First-principles data

## Ag6 Cd1 In1 in P4/mmm, no. 123
PET-OMat-S (machine-learned potential) results
unit cell volume (8 atoms): 150.4 Å³

## Co3 Fe1 La2 Si4 in P-4m2, no. 115
r2SCAN results
unit cell volume: 164.0 Å³
number of formula units Z: 1
volume per atom: 16.40 Å³

## TaC in P63mc
r2SCAN results
unit cell volume: 167.0 Å³
number of formula units Z: 6
volume per atom: 13.92 Å³

## Mn3Co in I4/mmm
MEAM (force field) results
unit cell volume: 190.3 Å³
number of formula units Z: 4

## K3(H2SO4)(HSO4)3 in P1
r2SCAN results
unit cell volume (28 atoms): 378.6 Å³

## B6 Fe11 Mn1 in Fmm2, no. 42
r2SCAN results
unit cell volume (Z = 4): 663.8 Å³

## Se1 Te1 Zr1 in P3m1, no. 156
LDA results
unit cell volume: 77.32 Å³
number of atoms in the cell: 3
volume per atom: 25.77 Å³

## Ir3 Mo2 Pt3 in Pm, no. 6
r2SCAN results
unit cell volume (8 atoms): 118.9 Å³

## C12H17NO2S4 in P-1
r2SCAN+rVV10 results
unit cell volume (72 atoms): 703.4 Å³
volume per atom: 9.770 Å³

## CaLaPS in R3m
r2SCAN+rVV10 results
unit cell volume (hexagonal axes): 308.2 Å³
number of atoms in the cell: 12
volume per atom: 25.68 Å³

## vanadium disulfide in P-3m1, no. 164
LDA results
unit cell volume (3 atoms): 46.60 Å³

## Li1 Ni1 Si1 in P6$_3$/mmc, no. 194
r2SCAN results
unit cell volume: 68.88 Å³
number of formula units Z: 2
volume per atom: 11.48 Å³

## Mo1 Ni1 Si1 in F-43m, no. 216
PBE results
unit cell volume: 175.8 Å³
number of atoms in the cell: 12
volume per atom: 14.65 Å³

## Rb2HgNpBr6 in R3
r2SCAN+U results
unit cell volume (hexagonal axes, Z = 3): 1361 Å³

## Cr3PdN in P-4m2
r2SCAN results
unit cell volume: 62.75 Å³
number of atoms in the cell: 5
volume per atom: 12.55 Å³

## L12 FeNi$_3$ in Pm-3m, no. 221
PBEsol results
unit cell volume: 42.41 Å³
number of formula units Z: 1
volume per atom: 10.60 Å³